Simulation summary

Ca1 F5 Ti1 (C2/c)
functional: r2SCAN+U
rms displacement at 298 K (Ca, a): 0.084 Å
rms displacement at 298 K (Ca, b): 0.088 Å
rms displacement at 298 K (Ca, c): 0.094 Å
rms displacement at 298 K (Ti, a): 0.079 Å
rms displacement at 298 K (Ti, b): 0.081 Å
rms displacement at 298 K (Ti, c): 0.077 Å

Bi1 Co1 O6 Ru1 Sr1 (Pc)
functional: r2SCAN+U
energy of formation: -1.74 eV/atom

Ca8Mg2Sn (Immm), 119Sn Mössbauer spectrum
functional: r2SCAN meta-GGA
isomer shift against CaSnO3 or SnO2 (Sn): 1.91 mm/s
quadrupole splitting (Sn): 1.10 mm/s
field gradient Vzz (Sn): -11.9 ×10²¹ V/m²
field gradient's asymmetry (Sn): 0.86

SrMnO3 (C2/m)
functional: r2SCAN+U shifted to the HSE06 gap
onset of direct absorption at 1 per μm: 4.18 eV
theoretical onset above band gap: 0.25 eV
onset of direct absorption at 10 per μm: 4.43 eV
direct absorption at 589 nm: 0.00 per μm
efficiency of an ideal solar cell 0.5 μm thick by direct absorption: 0.0 %

Fe2 Mn3 O8 (Pmn2_1)
functional: r2SCAN+U
volume: 10.4 Å³/atom

Ag1 Cl6 Cs2 Rh1 (Fm-3m)
functional: HSEsol
theoretical least direct gap: 2.21 eV
theoretical band gap with spin-orbit coupling: 2.14 eV
density: 4.49 g/cm³
energy above competing phases: 15 meV/atom

Au1 Sb2 Sm1 (P4/nmm)
functional: r2SCAN meta-GGA
superconducting gap without 4f moments: 0.10 meV
London penetration depth without 4f moments: 49 nm
coherence length without 4f moments: 1100 nm
Sommerfeld coefficient with phonon enhancement: 5.2 mJ/(K² mol of formula units)
states of both spins at Fermi level: 0.37 per eV per atom
plasma energy: 4.9 eV

B6 In1 Mn1 O18 Sr6 (P-1), at a temperature of 300 K
functional: r2SCAN+U
lattice thermal conductivity within one 100 nm grain (a): 1.9 W/(m K)
lattice thermal conductivity within one 100 nm grain (b): 1.9 W/(m K)
lattice thermal conductivity within one 100 nm grain (c): 1.8 W/(m K)

Te8 V1 Zr3 (C2/m)
functional: HSE06 hybrid DFT
theoretical band gap: 0.00 eV

C4 Mo1 Nb2 W1(11-20) surface (P3m1), 7.4 Å thick
functional: HISS
work function: 4.06 eV

Cu2 Mn1 O6 Te1 (R3), +1.5% (0001) biaxial strain, out-of-plane dimension fixed
functional: MACE-MPA-0 (machine-learned potential)
energy relative to the unstrained cell: 5.267 meV/atom
mean in-plane stress, positive in tension: 4.843 GPa

Hf4 Pd1 Zn3 (P4/mmm)
functional: r2SCAN meta-GGA
remark: metallic, and in good metals electrons carry most of the heat
bulk over shear modulus: 3.20
longitudinal sound speed: 3.98 km/s
transverse sound speed: 1.87 km/s
mean sound speed: 2.10 km/s
Debye temperature: 240 K
minimum lattice thermal conductivity: 0.63 W/(m K)

CaCu2Al2 (I4/mmm)
functional: r2SCAN meta-GGA
colour CIELAB (L*): 86
colour CIELAB (a*): -2
colour CIELAB (b*): 8
colour CIELAB (C*): 9

Ga2 O6 Sr3 (I4/mmm), interstitial lithium atom (Li_i)
functional: a hydrogen-like model (on r2SCAN's band mass)
remark: a hydrogen-like estimate
defect's donor level, below the conduction-band bottom: 0.02 eV
defect's deepest level, from the nearer band edge: 0.02 eV

Pt1 Sn1 Sr1 Zn2 (Imm2)
functional: r2SCAN meta-GGA
theoretical band gap with spin-orbit coupling: 0.00 eV

zircon-type HfSiO4 (100)/Ag (111) interface
functional: r2SCAN+rVV10
remark: this method failed a lab check: a work of adhesion's change between two substrates
work of separation: 0.670 J/m²
work of adhesion (at most twice the metal's surface energy): 0.670 J/m²
contact angle: 117 degrees